DFT results

r2SCAN, from the Fermi surface gives hexagonal Ti6Si2B (space group P-62m, hexagonal) an average plasma frequency of 2.99 eV.